Computed values

Within r²SCAN+rVV10, Na4LiBi5 in No. 123 is found to have a cell volume V of 268.7 Å³ and a number of atoms in the cell of 10.
rhombohedral germanium telluride was studied in HSEsol, where its volume of the unit cell (hexagonal axes, 6 atoms) equals 159.1 Å³ and its volume per atom equals 26.52 Å³.